DFT results

formula, symmetry, theory, result
NiPd4AlP, P4/mmm, r2SCAN, interband ε2 at 0.5 eV 18; interband ε2 at 0.75 eV 28; interband ε2 at 1 eV 50; interband ε2 at 1.25 eV 86; interband ε2 at 1.5 eV 48; interband ε2 at 2 eV 23
BaZnSn, P-6m2, r2SCAN, interband ε2 at 3 eV 15; interband ε2 at 5 eV 6.9
Ag5Sb, C2/m, r2SCAN, interband ε2 at 3 eV 7.9; interband ε2 at 5 eV 4.4
Zr2Ir3PtSi4, P-4m2, r2SCAN, interband ε2 at 0.5 eV 36; interband ε2 at 0.75 eV 26; interband ε2 at 1 eV 22; interband ε2 at 1.25 eV 23; interband ε2 at 1.5 eV 28; interband ε2 at 2 eV 19